{"formula": "I4K2O2U", "sg": "C2/m, #12", "xc": "r2SCAN+rVV10", "energy above the hull (EAH) [meV/atom]": 83, "E_coh [eV/atom]": 4.07, "ρ [g/cm3]": 4.58, "E_form (SOC) [eV/atom]": -1.924}
{"formula": "hafnium orthosilicate", "sg": "I4_1/amd, #141", "case": "Ti–Si defect pair (Ti_{Hf}–Si_{Hf})", "xc": "r2SCAN meta-GGA", "charge-state transition level (+1/0) referenced to the VBM [eV]": 0.12, "charge-state transition level (0/−1) referenced to the VBM [eV]": 3.22, "charge-state transition level (−1/−2) referenced to the VBM [eV]": 4.60, "charge-state transition level (−2/−3) referenced to the VBM [eV]": 5.18}
{"formula": "CaRh6SiSn3", "sg": "P-6m2, #187", "xc": "r2SCAN meta-GGA", "3d-projected local density of states at the Fermi level per eV per calcium atom": 0.20, "4d-projected local density of states at the Fermi level per eV per rhodium atom": 0.73, "5s-projected local density of states at the Fermi level per eV per tin atom": 0.033, "5p-projected local density of states at the Fermi level per eV per tin atom": 0.19, "3p-projected local density of states at the Fermi level per eV per silicon atom": 0.12}
{"formula": "GaTa4Te8", "sg": "F-43m, #216", "xc": "r2SCAN+rVV10", "computed Eg (with SOC) [eV]": 0.00}
{"formula": "Hf5TiIn4", "sg": "P4/mmm", "xc": "r2SCAN meta-GGA", "shortest Hf–Ti distance [Å]": 3.01, "distance between nearest hafnium atoms [Å]": 3.09, "distance between nearest indium atoms [Å]": 3.09}
{"formula": "AgBaSe3Y", "sg": "Cmcm, #63", "case": "Y-site Zr (Zr_{Y}), in the growth that favours it most", "xc": "r2SCAN+rVV10 with HSE06 band edges", "remark": "further charges may be stable", "formation energy at the VBM for charge state +1 [eV]": -0.31, "formation energy at the VBM for charge state 0 [eV]": 1.11, "formation energy at the VBM for charge state -1 [eV]": 3.48}
{"formula": "HgGa4P4Se", "sg": "R3m", "case": "P vacancy, site 3a at 0 0 0.05", "xc": "r2SCAN with HSE06 band edges", "remark": "further charges may be stable", "charge-state transition level (−2/−3) referenced to the VBM [eV]": 1.50, "charge-state transition level (−2/−3) under the CBM [eV]": 0.13}
{"formula": "C10H8Cl2Cu2N2", "sg": "P21/c", "xc": "r2SCAN+rVV10", "electron effective mass m* [m_e]": 5.50}
{"formula": "Rb2K2OBr2", "sg": "I4/mmm", "xc": "BLYP+D3", "formation energy per atom [eV/atom]": -2.0}
{"formula": "Cl6K3Mn", "sg": "P2_1/c, #14", "xc": "r2SCAN+U+rVV10", "mean Bader basin volume V_Bader of K [Å^3]": 21.0, "mean Bader basin volume V_Bader of Mn [Å^3]": 9.5, "mean Bader basin volume V_Bader of Cl [Å^3]": 33.3}
{"formula": "C10H12IN3O", "sg": "P-1, #2", "xc": "r2SCAN+rVV10", "occupation n_2p per N atom": 3.4, "centre of gravity of the occupied N 2p states with respect to the top of the valence band [eV]": -5.62, "occupation n_5p per I atom": 5.7, "centre of gravity of the occupied I 5p states with respect to the top of the valence band [eV]": -0.29}
{"formula": "Ga2Al2GeO8", "sg": "C2/m", "xc": "r2SCAN meta-GGA", "energy above the hull (EAH) [meV/atom]": 5, "E_coh [eV/atom]": 5.53, "ρ [g/cm3]": 4.91}
{"formula": "ZnNi9O10", "sg": "P-1", "case": "(10-1) surface, ending in 2 O (out of Ni2O2) over 2 Ni (out of Ni2O2), Ni2O2 and ZnNiO2", "xc": "r2SCAN+U", "ESS − EV (filled surface states) [eV]": 1.10, "offset of the empty surface band minimum below the bulk CBM [eV]": 0.98, "mean tensile surface stress (τ11 + τ22)/2 [N/m]": 0.1}
{"formula": "Bi2CaO5", "sg": "P2_1/c, #14", "xc": "r2SCAN meta-GGA", "b-axis hole mass mh,b [m_e]": 1.1, "hole effective mass at 2 degrees from the crystallographic c direction [m_e]": 6.1}
{"formula": "film of monoclinic Ga2O3(100) on tetragonal AlInP2(100) [zincblende (110)]", "xc": "r2SCAN+rVV10 with HSE06 band edges", "VBM of Ga2O3 relative to AlInP2 [eV]": -2.87, "CBM of Ga2O3 relative to AlInP2 [eV]": -0.89}
{"formula": "Pd2TiIn", "sg": "Fm-3m", "xc": "r2SCAN meta-GGA", "real part of the relative permittivity at 633 nm": 5.9, "dielectric loss factor ε″ at 633 nm wavelength": 16}